First-principles data

At the DFT (r2SCAN) level, ZrNi₄Au₄ (I4/mmm, No. 139) shows a density of states within about 0.2 eV of the Fermi level of 0.504 states/eV per atom.